| Formula | Symmetry | Method | Cell volume per atom [Å3/atom] |
|---|---|---|---|
| monoclinic Sr2Au6ZnGe | No. 12 | r²SCAN | 23.1 |